{"formula": "Cr1 Ra1 S2", "sg": "P4/nmm", "xc": "HSE06", "remark": "other calculations of this phase find no net moment", "net magnetic moment [μB per formula unit]": 4.0}
{"formula": "Co1 Ge1 Sn2", "sg": "Cmce", "xc": "r²SCAN", "net magnetic moment [μB per formula unit]": 0.00}
{"formula": "S2 Sb5 Se5", "sg": "C2/m", "xc": "r2SCAN+rVV10", "net magnetic moment [μB per formula unit]": 0.00}
{"formula": "Ga1 Mn2 V1", "sg": "Fm-3m", "xc": "r²SCAN", "remark": "doubtful", "net magnetic moment [μB per formula unit]": 4.36}
{"formula": "C3 Se2 Y6", "sg": "C2/m", "xc": "r²SCAN", "remark": "the magnetic order is undecided", "net magnetic moment [μB per formula unit]": 0.94}
{"formula": "TiWC2", "sg": "R-3m", "xc": "r²SCAN", "net magnetic moment [μB per formula unit]": 0.00}
{"formula": "Cu2InGaTe4", "sg": "I-4", "xc": "r2SCAN+rVV10", "net magnetic moment [μB per formula unit]": 0.00}
{"formula": "modified-fluorite RuO2", "xc": "LDA", "net magnetic moment [μB per formula unit]": 0.00}
{"formula": "Co1 Fe1 Ni1 Pt1", "sg": "Pmmm", "xc": "r²SCAN", "net magnetic moment [μB per formula unit]": 5.94}
{"formula": "Ir1 Na1 Si1", "sg": "P4/nmm", "xc": "r²SCAN", "net magnetic moment [μB per formula unit]": 0.00}
{"formula": "B2 W3", "sg": "I41/amd", "xc": "r²SCAN", "net magnetic moment [μB per formula unit]": 0.00}
{"formula": "As4 Ba1 Pd1 Ti2", "sg": "P-1", "xc": "r²SCAN", "net magnetic moment [μB per formula unit]": 0.00}
{"formula": "Na2PdCl4", "sg": "C2/m", "xc": "r2SCAN+rVV10", "net magnetic moment [μB per formula unit]": 0.00}
{"formula": "Ge8 H24 N6 Ni1 O4", "sg": "P-1", "xc": "rVV10", "remark": "another spin order may be lower", "net magnetic moment [μB per formula unit]": 2.00}
{"formula": "C2H6PONSCl2", "sg": "P-1", "xc": "r2SCAN+rVV10", "net magnetic moment [μB per formula unit]": 0.00}
{"formula": "Bi12 Hf1 O20", "sg": "I23", "xc": "r2SCANh", "net magnetic moment [μB per formula unit]": 0.00}
{"formula": "C6 Cr2 Mn21", "sg": "P1", "xc": "r²SCAN", "net magnetic moment [μB per formula unit]": 3.2}
{"formula": "Sc4Hf3O12", "sg": "P-1", "xc": "r²SCAN", "net magnetic moment [μB per formula unit]": 0.00}
{"formula": "FeGa2", "sg": "Pmmm", "xc": "BLYP", "net magnetic moment [μB per formula unit]": 0.00}
{"formula": "M'-type GdTaO4", "xc": "r²SCAN", "remark": "other calculations of this phase find no net moment", "net magnetic moment [μB per formula unit]": 7.00}
{"formula": "Co3 Mn1", "sg": "P63/mmc", "xc": "r2SCAN-L", "net magnetic moment [μB per formula unit]": 2.81}
{"formula": "Bi1 Pt2 Tl1", "sg": "P-6m2", "xc": "rev-vdW-DF2", "net magnetic moment [μB per formula unit]": 0.00}
{"formula": "Ag1 Co3", "sg": "P-6m2", "xc": "r²SCAN", "remark": "another spin order may be lower", "net magnetic moment [μB per formula unit]": 5.51}
{"formula": "Ta2MoCo9", "sg": "P4/mmm", "xc": "r²SCAN", "net magnetic moment [μB per formula unit]": 4.50}